Simulation summary

crystal, symmetry, theory, result
NbOsTe4, No. 31, r2SCAN+rVV10, energy above hull (E_hull) 20 meV/atom; cohesive energy 4.56 eV/atom; Fermi-level density of states 0.38 per eV per atom; unenhanced Sommerfeld coefficient γ 5.40 mJ/(mol K²); theoretical density 8.42 g/cc; ΔHf (incl. SOC) -0.323 eV/atom
YMnGe2, No. 65, r²SCAN, energy above hull (E_hull) 34 meV/atom; cohesive energy 4.37 eV/atom; Fermi-level density of states 0.39 per eV per atom; unenhanced Sommerfeld coefficient γ 3.68 mJ/(mol K²); theoretical density 6.30 g/cc
CaCoIr, No. 74, r²SCAN, energy above hull (E_hull) 37 meV/atom; cohesive energy 4.91 eV/atom; Fermi-level density of states 0.57 per eV per atom; unenhanced Sommerfeld coefficient γ 4.02 mJ/(mol K²); theoretical density 9.54 g/cc; ΔHf (incl. SOC) -0.270 eV/atom
WMoAl2, P4mm, r²SCAN, energy above hull (E_hull) 85 meV/atom; cohesive energy 5.38 eV/atom; Fermi-level density of states 0.39 per eV per atom; unenhanced Sommerfeld coefficient γ 3.68 mJ/(mol K²); theoretical density 9.07 g/cc; ΔHf (incl. SOC) -0.173 eV/atom
Ni5B3, I4/mcm, r²SCAN, energy above hull (E_hull) 38 meV/atom; cohesive energy 5.48 eV/atom; Fermi-level density of states 0.45 per eV per atom; unenhanced Sommerfeld coefficient γ 8.40 mJ/(mol K²); theoretical density 8.02 g/cc
Ni5Pt, No. 65, r²SCAN, energy above hull (E_hull) 8 meV/atom; cohesive energy 4.88 eV/atom; Fermi-level density of states 1.22 per eV per atom; unenhanced Sommerfeld coefficient γ 17.28 mJ/(mol K²); theoretical density 11.82 g/cc; ΔHf (incl. SOC) -0.050 eV/atom
CoRh2, Cm, r²SCAN, energy above hull (E_hull) 40 meV/atom; cohesive energy 5.18 eV/atom; Fermi-level density of states 1.05 per eV per atom; unenhanced Sommerfeld coefficient γ 7.44 mJ/(mol K²); theoretical density 11.24 g/cc
CaScIr, No. 129, r²SCAN, energy above hull (E_hull) 59 meV/atom; cohesive energy 5.10 eV/atom; Fermi-level density of states 0.33 per eV per atom; unenhanced Sommerfeld coefficient γ 2.31 mJ/(mol K²); theoretical density 6.59 g/cc; ΔHf (incl. SOC) -0.667 eV/atom
Sc3VFe8, No. 160, r²SCAN, energy above hull (E_hull) 4 meV/atom; cohesive energy 4.66 eV/atom; Fermi-level density of states 0.48 per eV per atom; unenhanced Sommerfeld coefficient γ 13.7 mJ/(mol K²); theoretical density 6.16 g/cc
CaNi4As2, No. 166, r²SCAN, energy above hull (E_hull) 38 meV/atom; cohesive energy 4.29 eV/atom; Fermi-level density of states 0.64 per eV per atom; unenhanced Sommerfeld coefficient γ 10.57 mJ/(mol K²); theoretical density 6.88 g/cc
LaFe2Ga8, No. 55, r²SCAN, energy above hull (E_hull) 14 meV/atom; cohesive energy 3.57 eV/atom; Fermi-level density of states 0.21 per eV per atom; unenhanced Sommerfeld coefficient γ 5.5 mJ/(mol K²); theoretical density 7.34 g/cc
Au4SnSb2, No. 15, r²SCAN, energy above hull (E_hull) 56 meV/atom; cohesive energy 3.16 eV/atom; Fermi-level density of states 0.32 per eV per atom; unenhanced Sommerfeld coefficient γ 5.25 mJ/(mol K²); theoretical density 12.29 g/cc; ΔHf (incl. SOC) -0.005 eV/atom